Computed values

orthorhombic BiTaO$_4$, Ti replacing Bi / r2SCAN, against HSE06's band edges / donor depth below E$_c$ 1.35 eV / energy of the defect's acceptor level (E$_{VBM}$ = 0) 3.84 eV / depth of the defect's deepest level from the nearer band edge 1.35 eV